DFT results

r2SCAN+rVV10 gives CuLiTe2Tl2 in Ibam a mean Bader basin volume (Li) of 3.9 Å³, a mean Bader basin volume (Tl) of 32.3 Å³, a mean Bader basin volume (Cu) of 15.2 Å³ and a mean Bader basin volume (Te) of 39.1 Å³.